Calculated properties

| Crystal | Symmetry | Functional | Bulk modulus [GPa] |
|---|---|---|---|
| MnFeSi2 | P2_1 | r2SCAN | 192 |